DFT results

compound & symmetry & case & functional & N(E) within ~0.2 eV of EF [states/eV per atom] & degree of spin polarisation around EF [%] & maximum local spin moment [Bohr magnetons] \\
\hline
PtNi6Zn2(100) surface & #12 & 15.1 Å thick film & r2SCAN & 0.810 & -49.78 & 0.949 \\